Calculated properties

* Ga1 P1 Rh5 in P4/mmm: HSEsol conventional cell volume 94.08 Å³, number of formula units Z 1
* Cd1 Pb1 Se4 Sn2 in P2: DFT-PBEsol conventional cell volume (16 atoms) 414.0 Å³, volume per atom 25.87 Å³
* Nb3TiC2Sn2 in P3m1: PET-OMAD-S (machine-learned potential) conventional cell volume 122.2 Å³, number of atoms in the cell 8
* LaPdAl4Ge2 in R-3m: SevenNet-l3i5 (machine-learned potential) conventional cell volume (hexagonal axes) 499.5 Å³, number of formula units Z 3
* NaCu3Ti2Ta2O12 in Pn-3: DFT-r2SCAN conventional cell volume (40 atoms) 418.0 Å³
* Ag1 At1 Mg26 Se26 in Cm: HSEsol conventional cell volume (Z = 2) 2837 Å³
* Cd2Zn3Te5 in I-4m2: DFT-r2SCAN conventional cell volume 622.3 Å³, number of atoms in the cell 20
* InNbTeO5(TeO3) in Pca21: DFT-r2SCAN conventional cell volume 643.7 Å³, number of atoms in the cell 48
* Nb5WV4 in P4/mmm: PET-OMat-S (machine-learned potential) conventional cell volume (Z = 1) 162.1 Å³
* Ni1 Rh2 Se4 in Fd$\bar{3}$m: DFT-r2SCAN conventional cell volume 1049 Å³, number of atoms in the cell 56
* Ag3 Ni1 Pd4 in Fmmm: DFT-PBEsol conventional cell volume 473.7 Å³, number of formula units Z 4
* Cr1 O6 Sr1 Ti1 in P$\bar{1}$: DFT-r2SCAN conventional cell volume 246.1 Å³, number of atoms in the cell 18, volume per atom 13.67 Å³
* AlO(OH) in R3m: DFT-r2SCAN conventional cell volume (hexagonal axes) 94.44 Å³, number of formula units Z 3
* L11 PdPt: DFT-r2SCAN conventional cell volume (hexagonal axes, 6 atoms) 90.64 Å³
* SnGe4Si in Imm2: DFT-r2SCAN conventional cell volume 290.8 Å³, number of formula units Z 2
* CaCu4Cd in F-43m: DFT-PBEsol conventional cell volume 361.2 Å³, number of formula units Z 4